Computed values

Task: estimate the r²SCAN+rVV10 result for BaSrMgRh (R3m).
Answer: hydrostatic bulk modulus 16.9 GPa

Task: estimate the r²SCAN+D3(BJ) result for GaInS3 (#36).
Answer: formation energy -0.88 eV/atom

Task: estimate the r2SCAN meta-GGA result for TiTa3N6 (#12).
Answer: formation energy -1.37 eV/atom

Q: What does r²SCAN with HSE06 band edges give for selenium incorporated on the phosphorus sublattice in palladium diphosphide (#15) (remark: further charges may be stable)?
A: The transition level above valence band (+1/0) is 0.99 eV and the transition level below conduction band (+1/0) is 0.01 eV.

Task: estimate the r2SCAN meta-GGA result for Zr3Ti2Al4 (#12).
Answer: nearest neighbours (Ti–Al) 2.65 Å, nearest neighbours (Al–Al) 2.66 Å and nearest neighbours (Zr–Al) 2.93 Å

Q: What does r²SCAN with spin–orbit coupling give for Ba5In4Te4S7 (#44)?
A: The undoped conductivity over relaxation time (900 K) is 0.00018 ×10¹⁸ per Ω m s.

Task: estimate the r²SCAN+rVV10 result for discandium carbide (0001)/RuGa2(111).
Answer: shortest distance across 2.66 Å and interface dipole -0.36 eV

Task: estimate the r²SCAN+U+rVV10 result for C4H8CoO7 (#2).
Answer: net magnetic moment 0.15 μB/atom

Q: What does HSE06 hybrid DFT give for Cs3Cu2CdCl9 (#164)?
A: The sizes of the largest moments within atomic spheres (Cu) is 0.69 μB.

Task: estimate the r²SCAN+U result for Zn2MnNbO6 (P1).
Answer: bulk modulus 167 GPa

Q: What does r2SCAN meta-GGA give for Mg3Ni2Al (Fd-3m)?
A: The mean Bader charge (Mg) is 1.43 e, the mean Bader charge (Ni) is -2.72 e and the mean Bader charge (Al) is 1.16 e.

Q: What does GGA-PBEsol give for RbRhTe2 (#166)?
A: The bulk modulus is 45 GPa.

Q: What does r²SCAN with HSE06 band edges give for an aluminum vacancy defect in Ca3Al2N4 (#15) (in the growth that favours it most)?
A: The formation energy with Fermi level at valence band top (charge +3) is 2.15 eV, the formation energy with Fermi level at valence band top (charge 0) is 4.74 eV, the formation energy with Fermi level at valence band top (charge -2) is 6.74 eV and the formation energy with Fermi level at valence band top (charge -3) is 8.22 eV.

Task: estimate the r²SCAN+U result for Zn2V3O8 (#166).
Answer: formation energy -2.18 eV/atom

Task: estimate the HSE06 hybrid DFT result for an interstitial hydrogen atom in MgCdTeSe (#160).
Answer: transition level above valence band (+1/-1) 0.92 eV and transition level below conduction band (+1/-1) 0.91 eV

Task: estimate the r²SCAN+rVV10 result for (NH4)2CrO4 (#12).
Answer: electrons per atom (filled shells, N 2p) 4.2, band centre from the valence band top (filled shells, N 2p) -6.82 eV, electrons per atom (filled shells, H 1s) 0.4, band centre from the valence band top (filled shells, H 1s) -6.87 eV, electrons per atom (filled shells, Cr 3d) 3.9 and band centre from the valence band top (filled shells, Cr 3d) -3.22 eV

Q: What does r2SCAN meta-GGA give for ZrPd5Sn (#123)?
A: The states at the Fermi level is 0.26 per eV per atom.

Task: estimate the r2SCAN meta-GGA result for RuO(PO4) (#15) (at 600 K).
Answer: median speed (heat carriers along the worst direction) 2.0 km/s and median lifetime (heat carriers along the worst direction) 1.9 ps

Q: What does MACE-MPA-0 (machine-learned potential) give for IrRh2CoAl4 (#166)?
A: The lowest optical phonon at the zone centre (negative if imaginary) is 132.8 cm⁻¹.

Q: What does r²SCAN with spin–orbit coupling give for Ba4Sn2O (#11) (remark: The undoped crystal's own electrons and holes change the coefficient by 10 μV/K or more up to 10²⁰ per cm³ at 300 K, up to 10²⁰ at 600 K and up to 10²⁰ at 900 K, and the second set's often at heavier doping and lower temperature too. Those values, of which some even have their sign reversed, hang on the overlap, and on giving electrons and holes the same relaxation time. r2SCAN can close a real gap. HSE06 gives these bands no gap)?
A: The undoped conductivity over relaxation time (best conducting, 300 K) is 7.5 ×10¹⁸ per Ω m s, the undoped conductivity over relaxation time (best conducting, 600 K) is 15 ×10¹⁸ per Ω m s, the undoped conductivity over relaxation time (best conducting, 900 K) is 22 ×10¹⁸ per Ω m s, the undoped conductivity over relaxation time (second, 300 K) is 5.1 ×10¹⁸ per Ω m s, the undoped conductivity over relaxation time (second, 600 K) is 8.1 ×10¹⁸ per Ω m s and the undoped conductivity over relaxation time (second, 900 K) is 11 ×10¹⁸ per Ω m s.

Task: estimate the GGA-PBEsol result for AuCu2Hg (#119).
Answer: formation energy 0.04 eV/atom

Task: estimate the r²SCAN+rVV10 result for Ag2MgSnSe4 (#121).
Answer: formation energy -0.55 eV/atom

Task: estimate the r²SCAN+rVV10 result for C8H12CuN4O6V2 (#14).
Answer: other spins edge below the valence band top 0.12 eV and other spins edge above the conduction band bottom 0.28 eV

Q: What does r²SCAN+rVV10 give for K2Pb3Br8 (C2/m)?
A: The mean Bader basin volume (K) is 22.3 Å³, the mean Bader basin volume (Pb) is 25.3 Å³ and the mean Bader basin volume (Br) is 42.8 Å³.